compound & symmetry & theory & result \\
\hline
orthorhombic Ti$_{2}$TaC$_{3}$ & Immm & r²SCAN & unit-cell volume (12 atoms) 125.8 Å³ \\
orthorhombic ErNd$_{2}$Ni$_{3}$Ga$_{8}$ & Immm & GGA-PBE & conventional cell volume (Z = 2) 500.9 Å³; volume per atom 17.89 Å³ \\